First-principles data

When CuCo4Ti (F-43m) is calculated with mBEEF (remark: doubtful), the cell volume V (24 atoms) is 285.1 Å³. When In2Zr4N (I4_1/amd) is calculated with DFT-PBEsol, the unit cell volume is 531.1 Å³ and the number of formula units Z is 4. When NbCa3N3 (Cmcm) is calculated with DFT (r2SCAN), the cell volume (Z = 4) is 477.7 Å³. When GaInAsSb (P3m1) is calculated with MACE-MPA-0 (machine-learned potential), the conventional cell volume is 120.7 Å³ and the number of formula units Z is 1. When Hg2K (Imma) is calculated with DFT-PBE, the unit cell volume (Z = 4) is 413.3 Å³. When Nb2SeBr3 (C2/m) is calculated with r²SCAN+rVV10, the unit cell volume (24 atoms) is 579.4 Å³ and the volume per atom is 24.14 Å³. We ran HSE06+D3 on ZnHgGe2As4 (I-4) and found that its volume of the unit cell is 368.3 Å³, its number of formula units Z is 2 and its volume per atom is 23.02 Å³. When Al2Hf3B4 (R32) is calculated with hybrid DFT (HSE06), the unit cell volume (hexagonal axes, Z = 3) is 334.5 Å³ and the volume per atom is 12.39 Å³. We ran DFT (r2SCAN) on mercury(II) sulfide (HgS) (P6_3/mmc) and found that its volume of the unit cell (4 atoms) is 104.4 Å³. We ran DFT (r2SCAN) on Co2CrMo3B4 (C2) and found that its volume of the unit cell is 196.8 Å³ and its number of atoms in the cell is 20. When InSc2Sb (R-3m) is calculated with OFR2, the unit cell volume (hexagonal axes) is 300.5 Å³ and the number of formula units Z is 3. We ran DFT-PBE on Ti3AlC (Pm-3m) and found that its unit cell volume is 73.00 Å³ and its number of formula units Z is 1.